Calculated properties

With GFN1-xTB (tight binding), we obtain for ZrMo2S8 (P-3m1, No. 164) an average volume per atom of 24.1 Å³ per atom.
With r²SCAN with HSE06 band edges, we obtain for an erbium vacancy in KErO2 (R-3m, No. 166) (in the growth that favours it most) a formation energy E_f of the defect with charge +3 for a Fermi level at the top of the valence band of 3.73 eV, a formation energy E_f of the defect with charge +1 for a Fermi level at the top of the valence band of 4.25 eV, a formation energy E_f of the defect with charge -2 for a Fermi level at the top of the valence band of 7.23 eV and a formation energy E_f of the defect with charge -3 for a Fermi level at the top of the valence band of 9.49 eV.
With PBEsol, we obtain for Sr4PbTe5 (I4/m, No. 87) a bulk modulus B0 of 37 GPa.
Calculations on a two-dimensional crystal of SnInBiTe4 with r²SCAN+D3(BJ) (remark: doubtful) yield an electron affinity χ of 4.89 eV.
Calculations on BaBiO2(NO3) (Cm, No. 8) with r²SCAN + SOC yield a spin splitting of the valence band of 0.00 meV, a CB spin splitting of 4 meV and a spin-splitting strength α in the conduction band of 0.07 eV Å.
With r²SCAN+rVV10, we obtain for CsTiSbO4 (P2_1/m, No. 11) an abs(CQ) for Ti of 7.82 MHz, a highest NQR transition frequency for Ti of 1.65 MHz, a Sb-site Vzz of -32.9 ×10²¹ V/m², an EFG asymmetry parameter η at the Sb site of 0.10, an abs(CQ) for Sb of 432 MHz and a highest NQR transition frequency for Sb of 129 MHz.
With r²SCAN+U, we obtain for Mg2MnHfO6 (R3, No. 146) (at 600 K) a phononic part of the thermal conductivity for heat flow along the crystallographic a axis of 4.5 W m-1 K-1, a lattice thermal conductivity along the b axis of 4.5 W m-1 K-1 and a LTC along the c-axis of 4.4 W m-1 K-1.
With r2SCAN, we obtain for Ti3MnRu2Al3 (P-62m) a 3d orbital population per Ti atom (occupied states) of 2.9, an occupied Ti 3d band center relative to the Fermi level of -1.84 eV, a 3d orbital population per Mn atom (occupied states) of 6.0, an occupied Mn 3d band center relative to the Fermi level of -1.47 eV, a 4d orbital population per Ru atom (occupied states) of 7.6 and an occupied Ru 4d band center relative to the Fermi level of -2.28 eV.
Calculations on VTe2 (C2/m, No. 12) with r²SCAN+rVV10 yield a magnetization of 0.20 T and a spin polarization P at the Fermi energy of 57 %.
Calculations on Pb2Zn2SSe3 (R3m, No. 160) (on the lattice of Hg2Zn2SSe3) with TASK yield a theoretical bandgap of 1.38 eV.
With r²SCAN+rVV10, we obtain for AgAlGeSe4 (I-4, No. 82) (at 300 K) a phononic part of the thermal conductivity for heat flow along the crystallographic a axis of 2.2 W m-1 K-1, a lattice thermal conductivity along the b axis of 2.2 W m-1 K-1 and a LTC along the c-axis of 2.2 W m-1 K-1.
Calculations on Ag2VO2(PO4) (C2/m, No. 12) with HSE06 yield a theoretical bandgap of 3.27 eV.
Calculations on PbHg3S4 (I-42m) with r2SCAN yield a theoretical minimum direct band gap of 1.59 eV.
With r2SCAN, we obtain for BiRuO4 (C2/c, No. 15) (at 600 K) an ω at 50% κph accumulation (100 nm grains) of 73 cm^-1 and an ω at 90% κph accumulation (100 nm grains) of 318 cm^-1.
With r²SCAN+rVV10, we obtain for AgInSnTe4 (I-4, No. 82) (at 600 K) a κL of 0.92 W m-1 K-1, a lattice contribution to thermal conductivity in the isotopically pure limit of 0.92 W m-1 K-1, a κph with boundary scattering for 100 nm grains of 0.71 W m-1 K-1, a lattice thermal diffusivity of 0.76 mm²/s, an isochoric heat capacity per unit volume of 1.21 MJ/(m³ K) and an anharmonic phonon line width in % of frequency (heat-capacity-weighted average) of 4.3.
Calculations on SrMg2In2 (I4/mmm) with r2SCAN yield a NN In–In separation of 2.83 Å, a nearest-neighbour Mg–In distance of 2.94 Å and a nearest-neighbour Sr–In distance of 3.61 Å.
Calculations on FrZn2Br5 (P2_1/m, No. 11) with r²SCAN+rVV10 yield a mean Fr Bader volume of 42.8 Å³, a mean Zn Bader volume of 13.9 Å³ and a mean Br Bader volume of 38.0 Å³.
Calculations on Ta2Au (P4_2/mnm, No. 136) with r2SCAN yield a bulk modulus B0 of 219 GPa.
Calculations on La2(HPO3)3·H2O (C2/c, No. 15) with r2SCAN yield a theoretical minimum direct band gap of 5.44 eV.
Calculations on antisite calcium on the zinc sublattice in Ca2CuZn2P3 (P6_3/mmc, No. 194) (in the growth that favours it most) with r²SCAN with HSE06 band edges yield a formation energy E_f of the defect with charge 0 for a Fermi level at the top of the valence band of 1.27 eV.
With DD-RSH-CAM, we obtain for fluorine incorporated on the sulfur sublattice in Cu2ZnSiSe2S2 (C2, No. 5) a charge-state transition level (+/-) referenced to the VBM of 1.94 eV and a charge-state transition level (+/-) under the CBM of 0.68 eV.
Calculations on A15 Mo3Si (Pm-3n, No. 223) with BEEF-vdW yield a near-Fermi-level density of states (DOS, window half-width ≈ 0.4 eV) of 0.499 states/eV per atom.
Calculations on Sc4Ir2Pt (R-3m) with r2SCAN yield a mean imaginary part of the interband dielectric function from 800 to 2500 nm of 21.
Calculations on ScPtIn (P-62m, No. 189) with r2SCAN yield an average volume per atom of 19.4 Å³ per atom.